{"compound": "W0.75Mo0.25Se2/MoSeTe van der Waals heterostructure", "method": "r²SCAN+rVV10 with HSE06 band edges", "remark": "this method failed a lab check: barrier for holes", "hole barrier from the lower sheet into the upper [eV]": 0.320}
{"compound": "YOBr on PtSe2", "method": "r²SCAN+rVV10 with HSE06 band edges", "remark": "this method failed a lab check: barrier for holes", "hole barrier from the lower sheet into the upper [eV]": 2.21}
{"compound": "WSi2N4 on SbI3", "method": "r²SCAN+rVV10 with HSE06 band edges", "remark": "this method failed a lab check: barrier for holes", "hole barrier from the lower sheet into the upper [eV]": -0.777}
{"compound": "PdSe2/WSe2 van der Waals heterostructure", "method": "r²SCAN+rVV10 with HSE06 band edges", "remark": "this method failed a lab check: barrier for holes", "hole barrier from the lower sheet into the upper [eV]": 0.686}
{"compound": "CaI2 on MoSeTe", "method": "r²SCAN+rVV10 with HSE06 band edges", "remark": "this method failed a lab check: barrier for holes", "hole barrier from the lower sheet into the upper [eV]": 2.12}
{"compound": "ZrSe2 on WSeS", "method": "r²SCAN+rVV10 with HSE06 band edges", "remark": "this method failed a lab check: barrier for holes", "hole barrier from the lower sheet into the upper [eV]": 0.068}
{"compound": "ZrSeS on HfS3", "method": "r²SCAN+rVV10 with HSE06 band edges", "remark": "this method failed a lab check: barrier for holes", "hole barrier from the lower sheet into the upper [eV]": -0.339}
{"compound": "PtSTe/PtSSe van der Waals heterostructure", "method": "r²SCAN+rVV10 with HSE06 band edges", "remark": "this method failed a lab check: barrier for holes", "hole barrier from the lower sheet into the upper [eV]": -0.913}
{"compound": "InOBr/GeS van der Waals heterostructure", "method": "r²SCAN+rVV10 with HSE06 band edges", "remark": "this method failed a lab check: barrier for holes", "hole barrier from the lower sheet into the upper [eV]": 2.47}
{"compound": "MoSe2/SnSb2Te4 van der Waals heterostructure", "method": "r²SCAN+rVV10 with HSE06 band edges", "remark": "this method failed a lab check: barrier for holes", "hole barrier from the lower sheet into the upper [eV]": 0.602}
{"compound": "In2Se3-tet/PtO2 van der Waals heterostructure", "method": "r²SCAN+rVV10 with HSE06 band edges", "remark": "this method failed a lab check: barrier for holes", "hole barrier from the lower sheet into the upper [eV]": -2.56}
{"compound": "WTe2/WSeTe van der Waals heterostructure", "method": "r²SCAN+rVV10 with HSE06 band edges", "remark": "this method failed a lab check: barrier for holes", "hole barrier from the lower sheet into the upper [eV]": 0.033}
{"compound": "AlOCl/Bi2Se3 van der Waals heterostructure", "method": "r²SCAN+rVV10 with HSE06 band edges", "remark": "this method failed a lab check: barrier for holes", "hole barrier from the lower sheet into the upper [eV]": 2.58}
{"compound": "PtSeS/GaGeTe van der Waals heterostructure", "method": "r²SCAN+rVV10 with HSE06 band edges", "remark": "this method failed a lab check: barrier for holes", "hole barrier from the lower sheet into the upper [eV]": 1.26}
{"compound": "SiH/BiOBr van der Waals heterostructure", "method": "r²SCAN+rVV10 with HSE06 band edges", "remark": "this method failed a lab check: barrier for holes", "hole barrier from the lower sheet into the upper [eV]": -2.38}
{"compound": "PtTeS/GeSe van der Waals heterostructure", "method": "r²SCAN+rVV10 with HSE06 band edges", "remark": "unreliable, as it has next to no gap; this method failed a lab check: barrier for holes", "hole barrier from the lower sheet into the upper [eV]": 0.908}